Simulation summary

Within TPSS, cubic PdZn₇ (Fm3̄m) is found to have a density of states N(E) averaged over approximately EF ± 0.2 eV of 0.235 states/eV per atom.
tetragonal AlHfLaPt₂ (I4̄m2) was studied in r2SCAN meta-GGA, where its principal EFG component Vzz at the La site equals 12.0 ×10²¹ V/m², its η of the EFG at La equals 0.00, its magnitude of the La quadrupole coupling constant equals 59.9 MHz, its frequency of the uppermost La NQR line equals 12.8 MHz and its η of the EFG at Hf equals 0.00.
hexagonal La₂Mg₆Sn₃ (P6̄2m) was studied in r2SCAN meta-GGA, where its La 5d partial density of states at the Fermi level per eV per La atom equals 0.34, its La 4f partial density of states at the Fermi level per eV per La atom equals 0.044, its Sn 5s partial density of states at the Fermi level per eV per Sn atom equals 0.010 and its Sn 5p partial density of states at the Fermi level per eV per Sn atom equals 0.099.
alpha-iron orthosilicate (at a temperature of 600 K) was studied in r2SCAN+U, where its median phonon mean free path for heat conduction equals 6.0 nm, its median speed of heat-carrying phonons equals 3.3 km s⁻¹ and its median τ of heat-carrying phonons equals 1.8 ps.